Simulation summary

HSE06 + SOC run on C₁₂H₁₂CdCl₂N₂O₂ (P1̄), conduction-band electrons finished: thermoelectric power at 900 K and a carrier density of 1e+18 cm⁻³ = -706 μV K⁻¹, thermoelectric power at 900 K and a carrier density of 1e+19 cm⁻³ = -507 μV K⁻¹, thermoelectric power at 900 K and a carrier density of 1e+20 cm⁻³ = -309 μV K⁻¹, thermoelectric power at 900 K and a carrier density of 1e+21 cm⁻³ = -107 μV K⁻¹
rMGGAC run on BeHg₂STe₂ (P3m1) finished: effective mass of electrons = 0.13 m₀
rev-vdW-DF2 run on Hf₂PdAg (P4/mmm) finished: lowest optical phonon frequency at Γ (imaginary shown as negative) = 61.68 cm⁻¹
r2SCAN+U run on Ruddlesden-Popper Sr₃Mn₂O₇, temperature: 600 K finished: lattice contribution to the thermal conductivity = 4.2 W/(m K), isotope-pure lattice thermal conductivity (LTC) = 4.2 W/(m K), phonon thermal conductivity for a grain size of 100 nm = 3.5 W/(m K), lattice thermal diffusivity (D_lat) = 1.3 mm²/s, volumetric heat capacity at constant volume = 3.23 MJ/(m³ K), heat-capacity-weighted anharmonic linewidth (% of frequency) = 4.8
r²SCAN run on AgBS₂O₈ (P4/ncc) finished: hole eff. mass (ab plane) = 10 m₀, hole eff. mass (c direction) = 19 m₀
r2SCAN+rVV10 run on R-3m KNdTe2(0001) on P2/c ScNbO4(010) finished: ideal work of separation (W_sep) = 0.271 J m⁻², minimum distance across the interface d_min = 2.75 angstrom, interfacial dipole = -1.10 eV
r2SCAN+rVV10 run on CsCl-type ThBi finished: DOS(E_F) = 0.55 per eV per atom
r2SCAN+rVV10 run on beta-K2SO4-type Cs₂ZnCl₄ finished: Cs a-axis RMS displacement at 298 K = 0.164 angstrom, b-axis RMS displacement of Cs at 298 K = 0.179 angstrom, rms displacement of Cs along c at 298 K = 0.201 angstrom, Zn a-axis RMS displacement at 298 K = 0.147 angstrom, b-axis RMS displacement of Zn at 298 K = 0.150 angstrom, rms displacement of Zn along c at 298 K = 0.148 angstrom
HSE06 + SOC run on Mg₃(AsO₄)₂ (P2₁/c), hole transport (remark: The holes are so heavy that they may hop rather than move in bands, which the calculation assumes) finished: thermoelectric power at 900 K and a carrier density of 1e+18 cm⁻³ = 888 μV K⁻¹, thermoelectric power at 900 K and a carrier density of 1e+19 cm⁻³ = 689 μV K⁻¹, thermoelectric power at 900 K and a carrier density of 1e+20 cm⁻³ = 491 μV K⁻¹, thermoelectric power at 900 K and a carrier density of 1e+21 cm⁻³ = 291 μV K⁻¹
r²SCAN run on Mg5RhPd4 (P4/mmm) finished: worst-axis resistivity scaling figure of merit ρ_0 × λ = 20.6 ×10⁻¹⁶ Ω m²
PET-OMat-S (machine-learned potential) run on NiIn₆Bi₂(101̄0) surface (P6̄2m), film thickness 13.8 Å finished: γ_surf = 0.29 J m⁻²
GGA-PBEsol run on KNaMnH₆ (P4₂/mmc) finished: ν_H = 0.322, longitudinal acoustic velocity (polycrystalline average) = 3.989 km/s, v_t (polycrystal) = 2.045 km/s, Debye temperature from elastic wave velocities = 292.9 K
r²SCAN run on Th2Ni17-type Yb₂Co₁₇ finished: enthalpy of formation = -0.03 eV atom⁻¹
HSE run on AmVSi2O7 (C2) finished: magnitude of the largest Am magnetic moment within atomic spheres = 5.39 Bohr magnetons, magnitude of the largest V magnetic moment within atomic spheres = 1.55 Bohr magnetons
GGA-PBEsol run on wurtz-stannite Cu₂FeSiS₄, moments aligned ↑↑↓↓ (remark: doubtful) finished: energy referenced to the calculation started from parallel spins = -36.32 meV per Fe atom
r²SCAN run on SrY₂InO (P4/mmm) finished: absorptive part of the interband relative permittivity at 3 eV = 8.9, absorptive part of the interband relative permittivity at 5 eV = 4.9